{"compound": "GaAlO2", "space_group": "Ima2", "method": "DFT (r2SCAN)", "unit-cell volume [Å³]": 202.9, "number of formula units Z": 4}
{"compound": "Co2B", "space_group": "I4/mcm", "method": "DFT (PBEsol)", "unit-cell volume [Å³]": 100.5, "number of formula units Z": 4}
{"compound": "Sn4Si7Ge", "space_group": "Cm", "method": "PET-MAD-S 1.6 (machine-learned potential)", "unit-cell volume (Z = 2) [Å³]": 598.5}
{"compound": "Ni6Ga2Zn", "space_group": "C2/m", "method": "DFT (PBEsol)", "unit-cell volume [Å³]": 204.0, "number of atoms in the cell": 18}
{"compound": "HgCd2", "space_group": "I4/mmm", "method": "CHGNet 0.3.0 (machine-learned potential)", "unit-cell volume (6 atoms) [Å³]": 144.2}
{"compound": "Ni4Cd3Si3", "space_group": "Pm", "method": "DFT (PBEsol)", "unit-cell volume [Å³]": 144.8, "number of atoms in the cell": 10}
{"compound": "WMo2S5Te", "space_group": "P3m1", "method": "rVV10", "unit-cell volume [Å³]": 176.8, "number of formula units Z": 1}
{"compound": "Ba2Au6In", "space_group": "Fm-3m", "method": "PET-MAD-S 1.6 (machine-learned potential)", "unit-cell volume [Å³]": 907.1, "number of formula units Z": 4, "volume per atom [Å³]": 25.20}
{"compound": "KNaMg2Si4O10F2", "space_group": "C2/m", "method": "DFT (PBEsol)", "unit-cell volume [Å³]": 488.8, "number of atoms in the cell": 40}
{"compound": "PtBr2", "space_group": "Pa-3", "method": "hybrid DFT (HSE06)", "unit-cell volume (12 atoms) [Å³]": 268.2}
{"compound": "TaSi2", "space_group": "Fddd", "method": "PET-OMat-S (machine-learned potential)", "unit-cell volume (24 atoms) [Å³]": 353.3}
{"compound": "NaBaZrNbO6", "space_group": "F-43m", "method": "SevenNet-l3i5 (machine-learned potential)", "unit-cell volume (40 atoms) [Å³]": 568.3, "volume per atom [Å³]": 14.21}
{"compound": "AgBi3Te5", "space_group": "P3m1", "method": "r2SCAN+rVV10", "unit-cell volume (Z = 1) [Å³]": 290.4}
{"compound": "Li2PbSiS4", "space_group": "I-42m", "method": "DFT (r2SCAN)", "unit-cell volume (Z = 2) [Å³]": 326.2}
{"compound": "cubic Laves phase LaAl2", "space_group": "Fd-3m", "method": "B3LYP", "unit-cell volume [Å³]": 558.2, "number of formula units Z": 8}
{"compound": "CsN3", "space_group": "R-3m", "method": "hybrid DFT (HSE06)", "unit-cell volume (hexagonal axes, Z = 3) [Å³]": 338.1, "volume per atom [Å³]": 28.17}